DFT results

Within r²SCAN+rVV10, CoTa2Se6 [P-1] is found to have an elastic tensor component C$_{44}$ of 13.0 GPa, an elastic tensor component C$_{55}$ of 20.0 GPa, an elastic tensor component C$_{66}$ of 8.4 GPa, an elastic tensor component C$_{14}$ of 2.5 GPa, an elastic tensor component C$_{15}$ of 4.0 GPa and an elastic tensor component C$_{16}$ of 0.6 GPa.
Within r²SCAN + spin-orbit coupling, electrons in In$_{2}$AuCuSe$_{4}$ [I-42m] (remark: The undoped crystal's own electrons and holes change the coefficient by 10 μV/K or more up to 10¹⁸ per cm³ at 300 K, up to 10¹⁹ at 600 K and up to 10¹⁹ at 900 K, and the second set's often at heavier doping and lower temperature too. Those values hang on the gap, and on giving electrons and holes the same relaxation time. r2SCAN usually makes a gap too narrow. HSE06 gives these bands a gap of 0.22 eV) is found to have a max. power factor/τ (T = 300 K) of 1.1 ×10¹⁰ W/(m K² s), a max. power factor/τ (T = 600 K) of 5.4 ×10¹⁰ W/(m K² s) and a max. power factor/τ (T = 900 K) of 13 ×10¹⁰ W/(m K² s).
Within r²SCAN+rVV10, CaBaAsH [P6$_{3}$mc] is found to have a Bader partial charge averaged over Ba sites of 1.36 e, a Bader partial charge averaged over Ca sites of 1.41 e, a Bader partial charge averaged over As sites of -2.00 e and a Bader partial charge averaged over H sites of -0.77 e.
YCo3Si2 [Imma] was studied in r²SCAN, where its electronic density of states at the Fermi level N(E$_{F}$) equals 0.28 per eV per atom.
Within r²SCAN with HSE06 band edges, HfZn$_{2}$/c-BN (110) (remark: this method failed its lab check) is found to have an electron barrier height of 2.81 eV and a hole barrier height of 2.97 eV.
PrCuCd [P-62m] was studied in r²SCAN, where its shear modulus G equals 22 GPa and its Young's modulus of elasticity equals 60 GPa.
half-Heusler SnPdTi was studied in r²SCAN, where its max. phonon frequency equals 250 cm⁻¹, its highest Γ-point LO phonon wavenumber equals 243 cm⁻¹, its DOS-weighted average phonon frequency ω$_{av}$ equals 170 cm⁻¹, its Debye temperature from the mean phonon frequency equals 326 K, its max. phononic bandgap width equals 24 cm⁻¹ and its zero-point energy equals 31.6 meV/atom.
CeAgTlBr$_{6}$ [P-31c] was studied in r²SCAN+rVV10, where its NN Ce–Br separation equals 2.80 Å, its NN Ag–Br separation equals 2.84 Å and its NN Tl–Br separation equals 3.21 Å.